compound	symmetry	theory	remark	result
Li3Fe4NbO8	C2/m	r²SCAN	-	net magnetic moment 0.00 μB per formula unit
matlockite-type BaClF	P4/nmm	r2SCAN+rVV10	-	total magnetic moment per formula unit 0.00 μB
MgVN2	P63/mmc	r2SCAN+SOC	other calculations of this phase find no net moment	magnetic moment 0.92 μB per formula unit
V3O7 (trivanadium heptoxide)	No. 12	r²SCAN	the magnetic order is undecided	total spin moment per formula unit 1.0 μB
Na2NiGa6Al20O41	No. 12	HSE06	the magnetic order is undecided	net moment per formula unit 2.00 μB
FeCo2Al4	No. 139	PBEsol	-	net moment per formula unit 0.11 μB
AcSe	No. 225	PBE	-	magnetic moment 0.00 μB/formula unit
Zr9N8	I4/mmm	r²SCAN	-	net magnetic moment 0.00 μB/formula unit
RhPt2Ni5	No. 139	HISS	another spin order may be lower	net magnetic moment 6.36 μB per formula unit
Cs2HgPdF6	No. 225	r²SCAN	-	magnetic moment 0.00 μB per formula unit
CdSb2O6	P-31m	r²SCAN	-	net moment 0.00 μB/formula unit
ZnGa6GeP8	P-42m	r²SCAN	-	total spin moment 0.00 μB per formula unit
K2SiN2	No. 72	r²SCAN	-	magnetic moment 0.00 μB/formula unit
FeSc2NpO8	No. 65	r2SCAN+U	-	total spin moment 0.00 μB per formula unit
α-MnAs	P63/mmc	revPBE+D3	in its own antiferromagnetic order	total magnetic moment 0.00 μB per formula unit
GdTiO3	Pnma	PBE+U	-	net moment 6.0 μB/formula unit
MnIn2SnBr6	No. 14	r2SCAN+U+rVV10	-	total spin moment 0.00 μB/formula unit
Cu2CrBr6	R-3	rVV10+SOC	another spin order may be lower	magnetic moment per formula unit 3.96 μB
TaMoO4	No. 13	r2SCAN+rVV10	-	magnetic moment 0.00 μB/formula unit
TiGa2	No. 141	LDA	-	total spin moment 0.00 μB per formula unit
K2AgVCl6	C2/m	r2SCAN+U+rVV10	-	total magnetic moment 0.00 μB/formula unit
In2MoO6	P321	r²SCAN	-	total spin moment per formula unit 0.00 μB
Na4IrO4	No. 87	r²SCAN	-	magnetic moment 0.00 μB per formula unit
Na5La3O7	No. 119	r2SCAN+rVV10	-	net magnetic moment 0.00 μB/formula unit
Lu2ZnSe4	No. 227	r²SCAN	-	magnetic moment 0.00 μB/formula unit
LiCuGe	No. 62	r²SCAN	-	net moment 0.00 μB/formula unit
CsPt2Ag	R-3m	r²SCAN	-	total spin moment per formula unit 0.00 μB
calcite-type titanium borate	-	PBE	-	total spin moment 1.0 μB per formula unit
Bi2Te2S	Pnma	r2SCAN+rVV10	-	net moment 0.00 μB/formula unit
La3Ag2Ga	P4/mmm	r²SCAN	-	M_tot per f.u. 0.37 Bohr magnetons
Mg4Co2Pd5Sb4	No. 111	r²SCAN	-	net magnetic moment 0.00 μB/formula unit
RbSbCl6 (rubidium hexachloroantimonate(V))	No. 148	PBE	-	magnetic moment per formula unit 0.00 μB